Computed values

| Crystal | Symmetry | Functional | Result |
|---|---|---|---|
| CuPbSb | P213 | MACE-MPA-0 (machine-learned potential) | cell volume 295.9 Å³; number of atoms in the cell 12 |
| In2BiSbSe4 | P2/m | HISS | unit cell volume 221.2 Å³; number of formula units Z 1 |
| Zr3NiO | Cmcm | r²SCAN | unit-cell volume 320.8 Å³; number of formula units Z 4; volume per atom 16.04 Å³ |
| GeSb2S2Te2 | R3m | rev-vdW-DF2 | cell volume (hexagonal axes, 21 atoms) 565.7 Å³; volume per atom 26.94 Å³ |